Simulation summary

- Ca$_{3}$Co$_{16}$MnO$_{32}$ [No. 1]: r2SCAN+U volume of the unit cell (Z = 1) 586.0 Å³, volume per atom 11.27 Å³